formula & space group & method & result \\
\hline
Ag4Au9 & No. 225 & DFT (r2SCAN) & volume of the conventional unit cell (104 atoms) 1858 Å³ \\
MgPt6Sn & No. 123 & DFT (r2SCAN) & unit cell volume 125.7 Å³; number of atoms in the cell 8 \\
Sb5Se5S2 & C2/m & PET-OMat-S (machine-learned potential) & conventional cell volume (Z = 2) 676.3 Å³ \\
Li8Hf16N21 & C2/m & DFT (r2SCAN) & unit cell volume (90 atoms) 978.3 Å³ \\
GdAs23Te12Se24 & No. 8 & r²SCAN+D3 & volume of the unit cell 3121 Å³; number of formula units Z 2 \\
CaSnHfTiO6 & No. 216 & MACE-MPA-0 (machine-learned potential) & volume of the conventional unit cell 520.5 Å³; number of atoms in the cell 40 \\
Al2AsSb & R3m & DFT (PBEsol) & volume of the conventional unit cell (hexagonal axes) 311.5 Å³; number of formula units Z 3 \\
LaYBi2 & No. 12 & WC & unit cell volume (Z = 2) 262.6 Å³ \\
Na2AgBr3 & No. 129 & optB86b-vdW & conventional cell volume 303.5 Å³; number of atoms in the cell 12 \\
SrAg & No. 166 & r²SCAN+SOC & conventional cell volume (hexagonal axes) 440.2 Å³; number of atoms in the cell 12 \\
In2Ga3P3Sb2 & No. 160 & PBEsol+D3(BJ) & unit cell volume (hexagonal axes, 30 atoms) 741.2 Å³ \\
chalcopyrite CuGaSe2 & - & HSE06+D3 & volume of the conventional unit cell 338.9 Å³; number of formula units Z 4; volume per atom 21.18 Å³ \\
Ca4RhAu3 & R-3m & DFT (r2SCAN) & volume of the conventional unit cell (hexagonal axes, 24 atoms) 539.5 Å³ \\
SnSi5 & No. 156 & GFN1-xTB (tight binding) & conventional cell volume (Z = 2) 282.4 Å³; volume per atom 23.53 Å³ \\
WTiMoS6 & No. 156 & r²SCAN+D3(BJ) & unit cell volume (Z = 1) 163.5 Å³ \\
pyrite-type RuS2 & - & DFT (r2SCAN) & volume of the conventional unit cell (Z = 4) 178.7 Å³; volume per atom 14.89 Å³ \\
NaCa2GdTe4 & No. 139 & r²SCAN+rVV10 & cell volume V (Z = 2) 504.3 Å³; volume per atom 31.52 Å³ \\
Sc2Os3Co2B4 & Pbam & DFT (PBE) & volume of the conventional unit cell 242.9 Å³; number of atoms in the cell 22 \\
Mg2TiCuZn2CdSi2 & No. 38 & PET-MAD-S 1.6 (machine-learned potential) & volume of the unit cell 294.0 Å³; number of atoms in the cell 18 \\
MnFeCo2 & No. 123 & DFT (r2SCAN) & volume of the unit cell 45.92 Å³; number of formula units Z 1; volume per atom 11.48 Å³ \\
Ag & - & CHGNet 0.3.0 (machine-learned potential) & volume of the conventional unit cell 71.94 Å³; number of atoms in the cell 4 \\
Zr5N4 & No. 87 & DFT (r2SCAN) & cell volume V (18 atoms) 242.3 Å³; volume per atom 13.46 Å³ \\
WNi2 & P6/mmm & DFT (PBEsol) & unit cell volume (3 atoms) 35.91 Å³ \\
Cs2K7Ti4HF26 & No. 8 & DFT (r2SCAN) & unit cell volume 1375 Å³; number of atoms in the cell 80; volume per atom 17.19 Å³ \\
Sr2HfPbO6 & No. 87 & MACE-MPA-0 (machine-learned potential) & volume of the conventional unit cell (Z = 2) 290.5 Å³ \\
YCo3NiSn6 & Cm & DFT (r2SCAN) & cell volume 416.6 Å³; number of formula units Z 2 \\
B3 AlP & - & DFT (PBEsol) & volume of the unit cell (8 atoms) 163.4 Å³ \\
K4H4TeSSe2 & No. 8 & DFT (r2SCAN) & unit-cell volume 638.4 Å³; number of formula units Z 2; volume per atom 26.60 Å³ \\
Ba2PdAg & No. 225 & DFT (r2SCAN) & cell volume (16 atoms) 497.0 Å³; volume per atom 31.06 Å³ \\
Cs2AgReCl6 & No. 225 & DFT (r2SCAN) & unit cell volume (Z = 4) 1096 Å³ \\
sulvanite Cu3NbS4 & P-43m & DFT (PBEsol) & volume of the conventional unit cell (8 atoms) 160.5 Å³ \\
Pd6Co & No. 12 & DFT (r2SCAN) & unit cell volume (14 atoms) 203.8 Å³; volume per atom 14.56 Å³ \\